* Ba<sub>2</sub>Sr<sub>3</sub>Ge<sub>3</sub>Si<sub>4</sub> (P-62m): r2SCAN meta-GGA avg. Bader vol. (Ba) 30.1 Å^3, avg. Bader vol. (Sr) 20.3 Å^3, avg. Bader vol. (Ge) 33.9 Å^3, avg. Bader vol. (Si) 25.9 Å^3
* Ba<sub>2</sub>Au<sub>3</sub>Al<sub>4</sub>As (barium gold aluminum arsenide) (P-4m2): HISS cell volume per atom 22.6 Å^3/atom
* Ta-Ni-Cd compound TaNi<sub>6</sub>Cd (P4/mmm), (001) in-plane biaxial strain of -2%: HSE06 hybrid DFT theoretical VBM–CBM gap 0.00 eV
* Ta<sub>2</sub>PdS<sub>6</sub> (tantalum palladium sulfide) (C2/m), molybdenum-on-tantalum substitution, under the most favorable growth conditions for the defect: r2SCAN+rVV10 with HSE06 band edges formation energy at the VBM for charge state +1 0.88 eV, formation energy at the VBM for charge state 0 0.98 eV, formation energy at the VBM for charge state -1 1.49 eV
* Ti<sub>0.487</sub>Zr<sub>0.513</sub>S<sub>2</sub> (P-3m1), random solid solution: HSE06 hybrid DFT theoretical VBM–CBM gap 1.18 eV
* Y3HfGa12 (P4/mmm): r2SCAN meta-GGA electron occupation of the 4d subshell per yttrium atom 2.5, band center ε_4d − E<sub>F</sub> of occupied Y states -2.73 eV, electron occupation of the 5d subshell per hafnium atom 3.2, band center ε_5d − E<sub>F</sub> of occupied Hf states -2.86 eV, electron occupation of the 4s subshell per gallium atom 1.1, band center ε_4s − E<sub>F</sub> of occupied Ga states -6.21 eV
* Ca3Pd4Sb2 (C2/m): r2SCAN meta-GGA mean Bader charge on calcium atoms 1.42 e, mean Bader charge on palladium atoms -0.84 e, mean Bader charge on antimony atoms -0.45 e
* CuTaAl6 (P4/mmm): DFT (PBEsol) lowest optical phonon frequency at Γ (imaginary shown as negative) 59.56 cm-1, basal-plane ρ<sub>e</sub>-ph at room temperature 24.90 μΩ cm, 300 K lattice-scattering resistivity along c 33.22 μΩ cm, λ 0.926, electron mean free path at room temperature 4.359 nm
* LaCuO3 (P21/c): r2SCAN meta-GGA hole effective mass at 2° from the c axis 2.4 mₑ, b-axis hole mass m<sub>h</sub>,b 3.0 mₑ, hole mass 2° off the bc-plane normal 16 mₑ
* MgSeO<sub>4</sub> (I-4): r2SCAN meta-GGA closest Se–O contact distance 1.64 Å, closest Mg–O contact distance 1.94 Å
* C<sub>28</sub>H<sub>20</sub>N<sub>2</sub>O<sub>4</sub> (P-1): r2SCAN + SOC hole-band spin splitting 0.00 meV, linear-in-k valence-band spin-splitting parameter 0.00 eV Å, conduction band spin-splitting energy 0.00 meV, conduction band spin splitting parameter α<sub>c</sub> 0.00 eV Å
* InGaAl3As3Sb2 (C222): PET-OMat-S+D3(BJ) (machine-learned potential) longitudinal sound velocity v<sub>l</sub> (polycrystalline) 4.668 km/s, transverse acoustic velocity v<sub>T</sub> in polycrystalline form 2.583 km/s, Debye characteristic temperature from elastic data 287.8 K
* Na<sub>2</sub>RuTeO<sub>6</sub> (R3): r2SCAN meta-GGA electron occupation of the 2p subshell per oxygen atom 5.0, O 2p-band center vs. VBM (occupied states) -4.18 eV
* SrSi<sub>2</sub>B<sub>2</sub>O<sub>8</sub> (Pnma), at a temperature of 300 K: r2SCAN meta-GGA frequency at 50% cumulative lattice thermal conductivity 69 cm-1, frequency at 90% cumulative lattice thermal conductivity 312 cm-1
* GaVO<sub>4</sub> (gallium vanadium oxide) (Cmcm), at a temperature of 300 K: r2SCAN meta-GGA 3rd-order/2nd-order force ratio in percent for thermal displacements with classical statistics 13, percentage contribution of four-phonon processes to the scattering of heat-carrying phonons 4, 100 × κ<sub>C</sub>/(κ<sub>P</sub> + κ<sub>C</sub>) 3
* rhombohedral Sb<sub>2</sub>Te<sub>2</sub>Se(0001) covered by trigonal SrZn<sub>2</sub>As<sub>2</sub>(0001): r2SCAN+rVV10 ideal work of separation (W<sub>sep</sub>) 0.486 J m⁻², shortest distance across the interface 2.86 Å, interfacial dipole energy 0.523 eV
* Ba2ZnSe2F2 (P-4m2): r2SCAN meta-GGA ω<sub>LO</sub>,max 355 cm-1
* Ba4N (P-1): r2SCAN+rVV10 mean Bader charge on barium atoms 0.46 e, mean Bader charge on nitrogen atoms -1.85 e
* antifluorite Na<sub>2</sub>O(110)/cubic Si(110), coincidence cell 3: r2SCAN+rVV10 with HSE06 band edges valence-band edge of Na<sub>2</sub>O above that of Si -3.17 eV, conduction-band edge of Na<sub>2</sub>O above that of Si -0.694 eV
* β-PbO<sub>2</sub> (P4<sub>2</sub>/mnm): r2SCAN+rVV10 formation energy -1.03 eV/atom [expt.: formation enthalpy -277.4 kJ/mol (plattnerite, 298.15 K)]
* Cs2SeI2Br4 (I4/mmm): r2SCAN+rVV10 distance to the convex hull 15 meV atom⁻¹, cohesive energy 2.47 eV/atom, crystal density 4.63 g/cm³, ΔE<sub>f</sub> with SOC -1.009 eV/atom
* CaGa<sub>2</sub>S<sub>4</sub> (calcium gallium sulfide) (Fddd), sulfur interstitial, under the most favorable growth conditions for the defect: r2SCAN with HSE06 band edges formation energy at the VBM for charge state +2 -0.53 eV, formation energy at the VBM for charge state +1 0.48 eV, formation energy at the VBM for charge state 0 1.09 eV, formation energy at the VBM for charge state -1 3.93 eV, formation energy at the VBM for charge state -2 5.71 eV
* osarsite (OsAsS) (P21/c): a model fitted to full electron-phonon transport (PBEsol, on bands fitted to HSE06's, with spin-orbit coupling) p-type PF_max (averaged over directions, model fitted to full electron-phonon matrix elements) 9.2 μW/(cm K²)
* Fddd TiGe2(111) on Pnma LaScO3(111): r2SCAN+rVV10 (remark: this method failed a lab check: work of separation) ideal work of separation (W<sub>sep</sub>) 0.99 J m⁻²